Calculated properties

r²SCAN run on Sc4RuRh3 (space group Pmmm) finished: avg. Bader charge (Sc) = 1.55 e, avg. Bader charge (Ru) = -1.55 e, avg. Bader charge (Rh) = -1.55 e